First-principles data

| formula | symmetry | case | theory | remark | result | lab value |
|---|---|---|---|---|---|---|
| SbTeI | C2/m | on the r2SCAN+rVV10 structure | G0W0 and the Wannier-Mott model, for the lowest exciton, which may be dark or indirect | estimated for the indirect exciton, with the direct one at 1.77 eV, and with the binding by the Wannier–Mott model | calculated optical gap 1.36 eV | SbTeI (phase not stated): optical gap 1.25 eV (along c, E parallel to c) |
| V on GaP(001) | - | - | r²SCAN | - | interface energy -0.27 J m-2 | - |
| Li3CoCr3O8 | R-3m | - | r2SCAN+U | - | energy above the hull (EAH) 52 meV/atom; D_calc 4.39 g/cc | - |
| LaAg2GeSi | I4mm | +2.4% biaxial strain in the (001) plane, other dimensions held | rev-vdW-DF2 | - | DOS within ~0.2 eV of EF 0.283 states/eV per atom | - |
| beta-digallium triselenide | Cc, No. 9 | Se-site vacancy (VSe), Wyckoff position 4a (0.13, 0.41, 0.36) | DD-RSH-CAM | further charges may be stable | charge-state transition level (+2/0) referenced to the VBM 0.47 eV; charge-state transition level (+2/0) under the CBM 2.05 eV; charge-state transition level (0/-2) referenced to the VBM 2.19 eV; charge-state transition level (0/-2) under the CBM 0.33 eV | - |
| trigonal Pt2Ni2Cu2Al9 | P3m1, No. 156 | - | PBEsol | - | DOS within ~0.4 eV of EF 0.219 states/eV per atom | - |
| trigonal LaPdIrO6 | P-31c, No. 163 | - | r²SCAN | - | shear modulus 45.4 GPa; elastic modulus (E) 124 GPa; lateral contraction ratio ν 0.36; D_calc 7.27 g/cc; bulk modulus 142 GPa; universal anisotropy factor AU 0.83 | - |
| K2SnBi | Pbcm | - | r2SCAN+rVV10 | - | ρλ product along the least favorable axis 386 ×10⁻¹⁶ Ω m² | - |
| triclinic C26H6F4N4S4 | P-1, No. 2 | - | r2SCAN+rVV10 | - | density of states effective mass for electrons 4.6 m0; effective density of states for electrons at T = 300 K 2.5e+20 cm^-3; energy separation to the next conduction band 2.10 eV; hole mass 9.3 m0; hole density-of-states effective mass 7.0 m0; effective density of states at the valence band edge at 300 K 4.6e+20 cm^-3 | - |
| tetragonal Ga2C | I-4m2, No. 119 | - | r²SCAN | - | cell volume per atom 17.2 Å³ per atom | - |
| YAgCr2O8 | I-4 | - | r²SCAN | - | number of 2p electrons per oxygen atom in filled states 4.7; occupied O 2p band centre relative to the VBM -3.11 eV | - |
| orthorhombic BaTb2O4 | Pnma, No. 62 | at a temperature of 600 K | r²SCAN | - | median heat-carrier speed in the most thermally conductive direction 1.9 km/s; median heat-carrier lifetime in the most thermally conductive direction 2.9 ps | - |
| rhombohedral Sr3NpO6 | R-3, No. 148 | - | r2SCAN shifted to the HSE06 gap | - | n∞ 1.84; optical permittivity ε_opt 3.38; refractive index n (λ = 589 nm) 1.87; long-wavelength refractive-index anisotropy 0.019; birefringence at a wavelength of 589 nm 0.021; Abbe's number 37 | - |
| triclinic C16H30Cl4N4O2U | P-1, No. 2 | - | HSE06 | - | calculated min. direct gap 3.94 eV; calculated energy gap including spin-orbit interaction 3.67 eV; calculated direct band gap with SOC 3.67 eV | - |
| orthorhombic Li2HgSnS2Se2 | Fmm2, No. 42 | - | HSE06 | - | E_f -0.82 eV/atom | - |
| monoclinic diantimony trioxide | C2/m, No. 12 | - | r2SCAN+rVV10 | - | elastic stiffness constant C46 -3.3 GPa | - |